r²SCAN+rVV10 shifted to the HSE06 gap run on monoclinic K₂ThS₃ (No. 12) finished: refractive index at 589 nm (perpendicular to the ab plane) = 2.12, refractive index at 589 nm (along b) = 2.21, refractive index at 589 nm (along a) = 2.21
r²SCAN shifted to the HSE06 gap run on monoclinic Ta₃O₆N (No. 8) finished: refractive index at 589 nm (along b) = 2.26, refractive index at 589 nm (at 46° from c) = 2.26, refractive index at 589 nm (at 16° from a) = 2.29
r²SCAN+rVV10 shifted to the HSE06 gap run on triclinic C₁₆H₁₃BF₂O₃ (No. 2) finished: refractive index at 589 nm (at 26° from a) = 1.54, refractive index at 589 nm (at 38° from b) = 1.94, refractive index at 589 nm (at 42° from c) = 2.76
r²SCAN+rVV10 shifted to the HSE06 gap run on C22H20N6NiS4 (P-1) finished: refractive index at 589 nm (at 35° from c) = 1.75, refractive index at 589 nm (at 35° from b) = 2.28, refractive index at 589 nm (at 57° from c) = 2.43